| crystal | space group | case | method | remark | E_form [eV] |
|---|---|---|---|---|---|
| rhombohedral lanthanum zirconium nitride (LaZrN2) | R-3m, No. 166 | neutral N vacancy (VN), 28-atom supercell, elemental reference states | r2SCAN+SOC | doubtful: it includes the strain energy of another functional's geometry | 3.73 |
| Se3TeZr2 | - | neutral Se-on-Te antisite (SeTe) in a sheet, 36-atom supercell, elemental reference states | PET-OMat-S (machine-learned potential) | - | -0.70 |
| hawleyite (cadmium sulphide) | - | neutral S vacancy (VS), S-rich limit | r2SCAN | - | 3.04 |
| tetragonal intermetallic TaPd9Ga2 | P4/mmm, No. 123 | neutral Pd-on-Ta antisite (PdTa), 48-atom supercell, elemental reference states | BEEF-vdW | doubtful: it includes the strain energy of another functional's geometry | 2.10 |
| MnTi3C2As2 | P3m1 | neutral As interstitial, 32-atom cell, from the pure elements | OFR2 | doubtful: it includes the strain energy of another functional's geometry | 5.97 |
| cubic lithium manganese fluoride (Li2Mn3F8) | P4_332, No. 212 | neutral Mn vacancy (VMn), Mn-rich limit | r2SCAN+U | - | 4.90 |
| Pt9ZnSn2 | P4/mmm | neutral Sn-on-Pt antisite (site 4 of 4), 24-atom cell, from the pure elements | PET-MAD-S 1.6 (machine-learned potential) | - | 0.01 |
| hexagonal vanadium molybdenum nitride (VMo3N4) | P-6m2, No. 187 | neutral N vacancy (Vac_N) (next to 3 Mo and 3 V), 32-atom supercell, elemental reference states | PET-OMat-S (machine-learned potential) | - | 2.64 |